Simulation summary

crystal	space group	system	method	electronic specific heat coefficient [mJ/(mol K²)]
Sc3VN4	#13	-	PBEsol+DMFT	22.504
(0001) Nb3C2 surface	#167	10.0 Å thin film	PBEsol+DMFT	8.310
PdPtTe2	#12	-	PBEsol+DMFT	4.544
Sc5Co4Sb	#123	-	PBEsol+DMFT	18.12
Co4Ni	#71	-1% (100) biaxial strain	PBEsol+DMFT	63.65
Co3Si	Cmcm	(001) surface, 7.3 Å film	PBEsol+DMFT	74.44
(11-20) Rh3Co4 surface	#160	3.9 Å thin film	PBEsol+DMFT	155.12
TiNbVSn	F-43m	(110) surface, 4.5 Å film	PBEsol+DMFT	17.316
(101) Ti5Ga3 surface	#140	4.4 Å thin film	PBEsol+DMFT	43.576
GdFe2Si2	#139	-	PBEsol+DMFT	13.630
MoAg2	#71	-	PBEsol+DMFT	21.885
Ta2CrCo3	#166	-	PBEsol+DMFT	22.440
NbSnS2Se2	#164	-	PBEsol+DMFT	6.828
Ta5Cr2	#166	-	PBEsol+DMFT	19.866
Pb2TiNbO6	P4/mmm	+1% biaxial strain in the (001) plane	PBEsol+DMFT	8.39
CrCo4Rh2Pd	#115	fixed CrIr4Rh2Pd cell	PBEsol+DMFT	165.36